We ran PBEsol+DMFT on Hf2Ta2NbC5(001) in No. 139 (d_slab = 11.2 Å) and found that its electronic specific-heat coefficient γ is 7.17 mJ/(mol K²).
We ran PBEsol+DMFT on CoB (cobalt monoboride) in No. 63 and found that its electronic specific-heat coefficient γ is 1.972 mJ/(mol K²). In experiments on CoB (Pnma), the Sommerfeld coefficient is 0.66 mJ/(mol K²).
When Nb2AlC MAX phase in No. 194 is calculated with PBEsol+DMFT, the electronic specific-heat coefficient γ is 4.372 mJ/(mol K²). When it is measured, the Sommerfeld coefficient is 6 mJ/(mol K²) (MAX phase, low-temperature heat capacity).
When Co4Fe3Ni in P-4m2 (at 6 GPa) is calculated with PBEsol+DMFT, the electronic specific-heat coefficient γ is 107.76 mJ/(mol K²).
When Ti2GeSi3 in No. 123 (lattice fixed to that of W2GeSi3) is calculated with PBEsol+DMFT, the electronic specific-heat coefficient γ is 11.700 mJ/(mol K²).
When NiGa3 in No. 136 is calculated with PBEsol+DMFT, the electronic specific-heat coefficient γ is 4.604 mJ/(mol K²).
We ran PBEsol+DMFT on Ni2Ge (dinickel germanide) in No. 194 and found that its electronic specific-heat coefficient γ is 5.460 mJ/(mol K²).
We ran PBEsol+DMFT on a (001)-oriented slab of Ta4Au (around 11 Å thick, {110} surface in the parent cubic setting, substitutional V on the outermost Ta sites) and found that its electronic specific-heat coefficient γ is 30.885 mJ/(mol K²).
When ZrCo2As2 in No. 139 is calculated with PBEsol+DMFT, the electronic specific-heat coefficient γ is 32.305 mJ/(mol K²).
We ran PBEsol+DMFT on CuS (copper(II) sulphide) in No. 216 and found that its electronic specific-heat coefficient γ is 3.870 mJ/(mol K²).
We ran PBEsol+DMFT on TiTe2 (titanium(IV) telluride) in No. 186 (+1.5% (0001) biaxial strain) and found that its electronic specific-heat coefficient γ is 4.803 mJ/(mol K²).
When SrFeRhP2 in No. 119 is calculated with PBEsol+DMFT, the electronic specific-heat coefficient γ is 6.130 mJ/(mol K²).
When TiAl2 in No. 63 is calculated with PBEsol+DMFT, the electronic specific-heat coefficient γ is 6.432 mJ/(mol K²).
When Y2Pt3PdSi2 in No. 156 (lattice fixed to that of Y2Pt3PdGa2) is calculated with PBEsol+DMFT, the electronic specific-heat coefficient γ is 8.720 mJ/(mol K²).
When La2NiSb in No. 62 (+1% strain applied along the [001] axis) is calculated with PBEsol+DMFT, the electronic specific-heat coefficient γ is 9.680 mJ/(mol K²).
When FeSi2 in P4/mmm is calculated with PBEsol+DMFT, the electronic specific-heat coefficient γ is 2.532 mJ/(mol K²).
We ran PBEsol+DMFT on V2Sn in No. 139 and found that its electronic specific-heat coefficient γ is 6.957 mJ/(mol K²).
When a (001)-oriented slab of Pt5Ni4 (around 8 Å thick, {210} surface in the parent cubic setting, substitutional Ir on the outermost Ni sites) is calculated with PBEsol+DMFT, the electronic specific-heat coefficient γ is 48.564 mJ/(mol K²).
We ran PBEsol+DMFT on IrNi5(10-10) in No. 189 (d_slab = 11.3 Å) and found that its electronic specific-heat coefficient γ is 49.536 mJ/(mol K²).
We ran PBEsol+DMFT on LaYPt4Ni6 in Immm and found that its electronic specific-heat coefficient γ is 73.30 mJ/(mol K²).
When W2MoVTe8 in No. 156 (+0.75% (0001) biaxial strain) is calculated with PBEsol+DMFT, the electronic specific-heat coefficient γ is 21.06 mJ/(mol K²).
When the (110) surface of Ti2MoCu in Fm-3m (4.3 Å film) is calculated with PBEsol+DMFT, the electronic specific-heat coefficient γ is 18.312 mJ/(mol K²).
When TaRu2Ti in No. 225 is calculated with PBEsol+DMFT, the electronic specific-heat coefficient γ is 8.796 mJ/(mol K²).
We ran PBEsol+DMFT on MoNb2CN2 in No. 139 and found that its electronic specific-heat coefficient γ is 9.108 mJ/(mol K²).
We ran PBEsol+DMFT on CoAg in R-3m (at 2 GPa) and found that its electronic specific-heat coefficient γ is 84.32 mJ/(mol K²).
We ran PBEsol+DMFT on Nb (columbium) in No. 229 and found that its electronic specific-heat coefficient γ is 3.867 mJ/(mol K²). In the lab, it shows a Sommerfeld coefficient of 7.79 mJ/(mol K²) (bcc).
We ran PBEsol+DMFT on LaFeGe3 in No. 107 and found that its electronic specific-heat coefficient γ is 6.400 mJ/(mol K²).
We ran PBEsol+DMFT on PdSe (palladium monoselenide) in No. 166 and found that its electronic specific-heat coefficient γ is 2.574 mJ/(mol K²).
When La2RhNiB2N2 in No. 115 is calculated with PBEsol+DMFT, the electronic specific-heat coefficient γ is 5.944 mJ/(mol K²).
We ran PBEsol+DMFT on tetragonal monostrontium ruthenate (SrRuO3) in No. 140 (ε = +2% along [001], all other strain components zero) and found that its electronic specific-heat coefficient γ is 39.880 mJ/(mol K²). In experiments on unstrained SrRuO3 (Pnma), the Sommerfeld coefficient is 33 mJ/(mol K²).
We ran PBEsol+DMFT on WCo5 in No. 65 (lattice fixed to that of MnCo5) and found that its electronic specific-heat coefficient γ is 32.256 mJ/(mol K²).
We ran PBEsol+DMFT on Y3RhAl3Ge2 in No. 189 (remark: doubtful: the k-mesh, or the interpolation on it, may be too coarse) and found that its electronic specific-heat coefficient γ is 6.066 mJ/(mol K²).